DFT results

* Au₃Cu₁₂Ni (P4/mmm): r²SCAN DOS(EF) 0.24 per eV per atom
* Nb3NiAl3Ge2 (P-62m): r²SCAN DOS(EF) 0.26 per eV per atom
* MgZn6Ga12 (R-3): r²SCAN DOS(EF) 0.31 per eV per atom
* Pt₂Ba₃Sb₄ (C2/m): r²SCAN+rVV10 DOS(EF) 0.27 per eV per atom
* InMn₃Sb₅ (P6/mmm): r²SCAN DOS(EF) 0.47 per eV per atom
* SnGa₂Ag₈ (Imm2): r²SCAN DOS(EF) 0.27 per eV per atom
* ZnCuCa₂ (R3m): r²SCAN+rVV10 DOS(EF) 0.58 per eV per atom
* InHF (C2/m): r²SCAN+rVV10 DOS(EF) 0.064 per eV per atom
* GaRh₅Y₂B₂ (P4/mbm): r²SCAN DOS(EF) 0.30 per eV per atom
* MnMoP (P-62m): r²SCAN DOS(EF) 0.45 per eV per atom
* CoSc₂B₆ (Pbam): r²SCAN DOS(EF) 0.24 per eV per atom
* AuAg₂Sc₃ (P4/mmm): r²SCAN DOS(EF) 0.64 per eV per atom